Computed values

Formula & Space group & System & Method & Remark & Result & experiment \\
\hline
AgTiWO₆ & C2/c & - & DFT (r2SCAN) & - & density 6.66 g/cm³ & - \\
NpRh₃ & Pm3̄m & - & DFT (r2SCAN) & - & density 13.95 g/cm³; energy above competing phases -90 meV/atom; cohesive energy 5.73 eV/atom; states at Fermi level 1.08 per eV per atom & - \\
Ag2HgSiSe4 & I-42m & - & r2SCAN+rVV10 & - & density 6.20 g/cm³; energy above competing phases 28 meV/atom; cohesive energy 3.11 eV/atom & - \\
LaCuON & P4/nmm & - & DFT (r2SCAN) & elastically unstable & density 6.70 g/cm³ & - \\
Zr₂AlSb₂ & Immm & - & r2SCAN+rVV10 & - & density 6.78 g/cm³; energy above competing phases 156 meV/atom; cohesive energy 4.83 eV/atom; states at Fermi level 0.52 per eV per atom & - \\
h-boron nitride & - & - & r2SCAN+rVV10 & - & density 2.34 g/cm³; cohesive energy 6.94 eV/atom & density = 2.25 g/cm³ (layered, graphite-like), cohesive energy = 6.6 eV per atom (hexagonal) \\
yttrium nickelate (YNiO₃) & Pnma & - & r2SCAN+U & - & density 6.12 g/cm³ & - \\
Ca2ZrS4 & Pnma & - & r2SCAN+rVV10 & - & density 3.18 g/cm³; energy above competing phases 39 meV/atom; cohesive energy 5.40 eV/atom & - \\
glassy As-Se-Ge (33 at.% Se and 21 at.% Ge, balance As) & - & - & r2SCAN+rVV10 & a learned potential made the glass & density 4.57 g/cm³ & - \\
Li₄Ti₄O₇N & Pmm2 & - & DFT (r2SCAN) & - & density 4.09 g/cm³; cohesive energy 5.81 eV/atom; states at Fermi level 0.15 per eV per atom & - \\
L12 TiCo₃ & - & - & DFT (r2SCAN) & - & density 8.08 g/cm³; cohesive energy 4.88 eV/atom; states at Fermi level 0.85 per eV per atom & - \\
Ti₃Mn₄Al & P4/mmm & - & DFT (r2SCAN) & - & density 5.65 g/cm³; cohesive energy 4.02 eV/atom; states at Fermi level 0.94 per eV per atom & - \\
AgCd₂GaSe₂S₂ & Cm & - & r2SCAN+rVV10 & - & density 5.26 g/cm³; energy above competing phases 84 meV/atom; cohesive energy 3.14 eV/atom & - \\
Ti₃V₂N₅ & P4/mmm & treated as non-magnetic & DFT (r2SCAN) & - & density 5.74 g/cm³; cohesive energy 6.36 eV/atom; states at Fermi level 0.589 per eV per atom & - \\
MnV₃Se₈ & P6₃mc & - & DFT (r2SCAN) & - & density 5.43 g/cm³ & - \\
AlGeSe₃ & P3̄1m & - & r2SCAN+rVV10 & - & density 4.76 g/cm³; energy above competing phases 12 meV/atom; cohesive energy 3.81 eV/atom & - \\